DFT (r2SCAN) gives tetragonal HfCuGeAs in P4/nmm an average interband contribution to Im(ε) in the 800–2500 nm range of 30.

DFT (r2SCAN) predicts that Ca2RhAgC in P4/mmm has a Ca-site Vzz of -5.45 ×10²¹ V/m², an asymmetry parameter of the electric field gradient at Ca of 0.33, an absolute value of eQV_zz/h at the calcium nucleus of 5.38 MHz, a frequency of the uppermost Ca NQR line of 1.14 MHz, a Rh-site Vzz of -26.2 ×10²¹ V/m² and an asymmetry parameter of the electric field gradient at Rh of 0.00.